Calculated properties

Within r2SCAN meta-GGA, Co2NiCdN (P4/mmm) is found to have a volume of the conventional unit cell (Z = 1) of 56.22 Å³ and a volume per atom of 11.24 Å³. RhRuCa2O6 (C2/m, no. 12) was studied in PET-OMat-S (machine-learned potential), where its unit cell volume equals 228.1 Å³, its number of formula units Z equals 2 and its volume per atom equals 11.41 Å³. Within HISS, InMgZr2 (I4/mmm, no. 139) is found to have a unit cell volume of 174.0 Å³ and a number of atoms in the cell of 8. CaIrO3-type MgSiO3 was studied in rigid-ion Morse (force field), where its cell volume V equals 173.9 Å³ and its number of atoms in the cell equals 20.